Calculated properties

Y7RhS5 (Cmcm) | r2SCAN | avg. Bader vol. (Y): 16.9 Å^3 | avg. Bader vol. (Rh): 39.7 Å^3 | avg. Bader vol. (S): 26.9 Å^3
Sc6Mg2O (Fm-3m) | r2SCAN | avg. Bader vol. (Sc): 19.6 Å^3 | avg. Bader vol. (Mg): 15.2 Å^3 | avg. Bader vol. (O): 12.8 Å^3
GeTe (R-3m) | r2SCAN+rVV10 | avg. Bader vol. (Ge): 19.6 Å^3 | avg. Bader vol. (Te): 37.3 Å^3
C28H26N4NiS4 (P-1) | r2SCAN+rVV10 | avg. Bader vol. (N): 13.7 Å^3 | avg. Bader vol. (H): 6.4 Å^3 | avg. Bader vol. (Ni): 12.7 Å^3 | avg. Bader vol. (C): 10.1 Å^3 | avg. Bader vol. (S): 27.9 Å^3
FeAuSn2 (P-3m1) | r2SCAN | avg. Bader vol. (Fe): 13.6 Å^3 | avg. Bader vol. (Au): 24.3 Å^3 | avg. Bader vol. (Sn): 22.4 Å^3
NaMnInCl6 (P42nm) | r2SCAN+U+rVV10 | avg. Bader vol. (Na): 8.5 Å^3 | avg. Bader vol. (Mn): 11.5 Å^3 | avg. Bader vol. (In): 13.7 Å^3 | avg. Bader vol. (Cl): 30.4 Å^3
ZrP2S6 (R3) | r2SCAN+rVV10 | avg. Bader vol. (Zr): 13.0 Å^3 | avg. Bader vol. (P): 10.9 Å^3 | avg. Bader vol. (S): 29.6 Å^3
Cs2AgSbCl6 double perovskite | r2SCAN+rVV10 | avg. Bader vol. (Cs): 38.3 Å^3 | avg. Bader vol. (Ag): 18.1 Å^3 | avg. Bader vol. (Sb): 18.1 Å^3 | avg. Bader vol. (Cl): 31.0 Å^3
PdCu5Si2 (Immm) | r2SCAN | avg. Bader vol. (Pd): 15.9 Å^3 | avg. Bader vol. (Cu): 11.5 Å^3 | avg. Bader vol. (Si): 12.4 Å^3
YMn2GeN (Cmcm) | r2SCAN | avg. Bader vol. (Y): 14.5 Å^3 | avg. Bader vol. (Mn): 12.7 Å^3 | avg. Bader vol. (Ge): 21.0 Å^3 | avg. Bader vol. (N): 14.3 Å^3
MgAg2Ge (P4/mmm) | r2SCAN | avg. Bader vol. (Mg): 6.0 Å^3 | avg. Bader vol. (Ag): 20.7 Å^3 | avg. Bader vol. (Ge): 22.7 Å^3
La4CoAg (C2/c) | r2SCAN | avg. Bader vol. (La): 30.3 Å^3 | avg. Bader vol. (Co): 22.3 Å^3 | avg. Bader vol. (Ag): 34.8 Å^3
Pr2Al3Ge4 (Cmce) | r2SCAN | avg. Bader vol. (Pr): 20.7 Å^3 | avg. Bader vol. (Al): 10.5 Å^3 | avg. Bader vol. (Ge): 27.7 Å^3
La3ScS6 (R-3) | r2SCAN+rVV10 | avg. Bader vol. (La): 22.0 Å^3 | avg. Bader vol. (Sc): 10.2 Å^3 | avg. Bader vol. (S): 32.9 Å^3
Ag2Cr3SbS8 (R-3m) | r2SCAN | avg. Bader vol. (Ag): 21.2 Å^3 | avg. Bader vol. (Cr): 9.9 Å^3 | avg. Bader vol. (Sb): 15.8 Å^3 | avg. Bader vol. (S): 23.3 Å^3
SrAu5Ga (I-4m2) | r2SCAN | avg. Bader vol. (Sr): 17.0 Å^3 | avg. Bader vol. (Au): 21.5 Å^3 | avg. Bader vol. (Ga): 14.3 Å^3
Pd5AuZn6 (Cmmm) | r2SCAN | avg. Bader vol. (Pd): 16.7 Å^3 | avg. Bader vol. (Au): 19.2 Å^3 | avg. Bader vol. (Zn): 11.3 Å^3
Ba2RhIrGa6 (C2/m) | r2SCAN | avg. Bader vol. (Ba): 27.1 Å^3 | avg. Bader vol. (Rh): 22.9 Å^3 | avg. Bader vol. (Ir): 26.1 Å^3 | avg. Bader vol. (Ga): 19.7 Å^3
NbFe4Al (F-43m) | r2SCAN | avg. Bader vol. (Nb): 14.9 Å^3 | avg. Bader vol. (Fe): 13.2 Å^3 | avg. Bader vol. (Al): 10.4 Å^3
Ni5Ir4Si4 (I4/m) | r2SCAN | avg. Bader vol. (Ni): 10.5 Å^3 | avg. Bader vol. (Ir): 17.5 Å^3 | avg. Bader vol. (Si): 8.3 Å^3
Y4Cu2AgAl (R-3m) | r2SCAN | avg. Bader vol. (Y): 17.2 Å^3 | avg. Bader vol. (Cu): 25.5 Å^3 | avg. Bader vol. (Ag): 30.6 Å^3 | avg. Bader vol. (Al): 29.2 Å^3
Sc3NiC4 (Immm) | r2SCAN | avg. Bader vol. (Sc): 9.5 Å^3 | avg. Bader vol. (Ni): 12.0 Å^3 | avg. Bader vol. (C): 12.1 Å^3
AcTaS4 (I41/amd) | r2SCAN+rVV10 | avg. Bader vol. (Ac): 24.0 Å^3 | avg. Bader vol. (Ta): 14.8 Å^3 | avg. Bader vol. (S): 34.9 Å^3
RbSrSbS4 (P21/m) | r2SCAN+rVV10 | avg. Bader vol. (Rb): 28.5 Å^3 | avg. Bader vol. (Sr): 19.4 Å^3 | avg. Bader vol. (Sb): 18.1 Å^3 | avg. Bader vol. (S): 35.3 Å^3
Fr2SrNb2O7 (C2/m) | r2SCAN | avg. Bader vol. (Fr): 36.3 Å^3 | avg. Bader vol. (Sr): 16.0 Å^3 | avg. Bader vol. (Nb): 9.0 Å^3 | avg. Bader vol. (O): 14.0 Å^3
C11H10Br2N4 (C2/c) | r2SCAN+rVV10 | avg. Bader vol. (C): 9.4 Å^3 | avg. Bader vol. (H): 5.8 Å^3 | avg. Bader vol. (N): 14.8 Å^3 | avg. Bader vol. (Br): 37.0 Å^3
Sr3Pt2Ga3 (Cmcm) | r2SCAN | avg. Bader vol. (Sr): 20.4 Å^3 | avg. Bader vol. (Pt): 30.7 Å^3 | avg. Bader vol. (Ga): 25.3 Å^3
RbK3Ag2Bi2 (Pm) | r2SCAN+rVV10 | avg. Bader vol. (Rb): 31.1 Å^3 | avg. Bader vol. (K): 25.0 Å^3 | avg. Bader vol. (Ag): 35.4 Å^3 | avg. Bader vol. (Bi): 54.4 Å^3
Rb2CoCl5 (P2/m) | r2SCAN+U+rVV10 | avg. Bader vol. (Rb): 27.3 Å^3 | avg. Bader vol. (Co): 9.3 Å^3 | avg. Bader vol. (Cl): 29.5 Å^3
La2Ru2Ga2C (C2/m) | r2SCAN | avg. Bader vol. (La): 22.4 Å^3 | avg. Bader vol. (Ru): 21.0 Å^3 | avg. Bader vol. (Ga): 20.3 Å^3 | avg. Bader vol. (C): 12.6 Å^3
Fe4BiSb12 (Im-3) | r2SCAN | avg. Bader vol. (Fe): 13.6 Å^3 | avg. Bader vol. (Bi): 27.9 Å^3 | avg. Bader vol. (Sb): 26.5 Å^3
MgZrBi2 (P4/mmm) | r2SCAN+rVV10 | avg. Bader vol. (Mg): 8.5 Å^3 | avg. Bader vol. (Zr): 19.9 Å^3 | avg. Bader vol. (Bi): 35.4 Å^3